{"formula": "YIn contact to diamond(111)", "xc": "r²SCAN with HSE06 band edges", "remark": "this method failed its lab check", "Schottky barrier Φn [eV]": 4.31, "Schottky barrier Φp [eV]": 0.99}
{"formula": "NiSi₂(110)/MoSSe monolayer (S side down)", "xc": "r²SCAN+rVV10 with HSE06 band edges", "remark": "this method failed a lab check: a barrier's change between two contacts, against spectra", "Schottky barrier Φn [eV]": 0.641, "Schottky barrier Φp [eV]": 1.306}
{"formula": "Ta(111)/hexagonal CdS(101̄0)", "xc": "r²SCAN+rVV10 with HSE06 band edges", "remark": "this method failed a lab check: a barrier's change between two metals on one substrate", "Schottky barrier Φn [eV]": -0.0633, "Schottky barrier Φp [eV]": 2.25}
{"formula": "TiSi(110)/Bi₄Si₃O₁₂(110)", "xc": "r²SCAN+rVV10 with HSE06 band edges", "remark": "this method failed a lab check: a barrier's change between two metals on one substrate", "Schottky barrier Φn [eV]": 1.47, "Schottky barrier Φp [eV]": 3.36}
{"formula": "ScSe(100)/TaVO₅(100)", "xc": "r²SCAN+rVV10 with HSE06 band edges", "remark": "this method failed a lab check: a barrier's change between two metals on one substrate", "Schottky barrier Φn [eV]": 0.0239, "Schottky barrier Φp [eV]": 3.47}
{"formula": "CoSi₂ contact to Si(111), with F segregation", "xc": "r²SCAN with HSE06 band edges", "remark": "this method failed its lab check", "Schottky barrier Φn [eV]": 0.20, "Schottky barrier Φp [eV]": 0.92}
{"formula": "Ti₃InN(100)/MgGeP₂(001)", "xc": "r²SCAN+rVV10 with HSE06 band edges", "remark": "this method failed a lab check: a barrier's change between two metals on one substrate", "Schottky barrier Φn [eV]": 1.17, "Schottky barrier Φp [eV]": 0.920}
{"formula": "I4/mmm TiAl3(001) on Cmce BaB2Se6(001)", "xc": "r²SCAN+rVV10 with HSE06 band edges", "remark": "this method failed a lab check: a barrier's change between two metals on one substrate", "Schottky barrier Φn [eV]": 1.03, "Schottky barrier Φp [eV]": 1.56}
{"formula": "GaN covered by a-In₀.₆La₀.₄O₁.₅", "xc": "r²SCAN with hybrid band edges", "remark": "a learned potential made the glass; this method failed a lab check: barrier for electrons", "ΔEc (In₀.₆La₀.₄O₁.₅ relative to GaN) [eV]": -0.607}
{"formula": "TaN(101̄0) (P6̄m2)/Ba₂BiSbO₆(112̄0)", "xc": "r²SCAN+rVV10 with HSE06 band edges", "remark": "this method failed a lab check: a barrier's change between two metals on one substrate", "Schottky barrier Φn [eV]": 0.603, "Schottky barrier Φp [eV]": 2.10}
{"formula": "YCu₅ contact to AlN(0001̄)", "xc": "r²SCAN with HSE06 band edges", "remark": "this method failed its lab check", "Schottky barrier Φn [eV]": 2.40, "Schottky barrier Φp [eV]": 3.21}
{"formula": "RhAs contact to SiGe(001)", "xc": "r²SCAN with HSE06 band edges", "remark": "this method failed its lab check", "Schottky barrier Φn [eV]": 0.85, "Schottky barrier Φp [eV]": 0.19}
{"formula": "HfSi₂(010)/cubic CdS(100)", "xc": "r²SCAN+rVV10 with HSE06 band edges", "remark": "this method failed a lab check: a barrier's change between two metals on one substrate", "Schottky barrier Φn [eV]": 0.85, "Schottky barrier Φp [eV]": 1.26}
{"formula": "Fm-3m TaN(100) on Pnma Mg2SiO4(100)", "xc": "r²SCAN+rVV10 with HSE06 band edges", "remark": "this method failed a lab check: a barrier's change between two metals on one substrate", "Schottky barrier Φn [eV]": 1.58, "Schottky barrier Φp [eV]": 5.20}
{"formula": "Sn(100) on LiNbO3(11−20) (lithium niobate structure)", "xc": "r²SCAN+rVV10 with HSE06 band edges", "Schottky barrier Φn [eV]": 0.61}
{"formula": "amorphous AlYO3 on GaAs", "xc": "r²SCAN with hybrid band edges", "remark": "a learned potential made the glass; this method failed its lab check", "ΔEc (AlYO₃ relative to GaAs) [eV]": 2.01, "ΔEv (barrier for holes) [eV]": 3.177}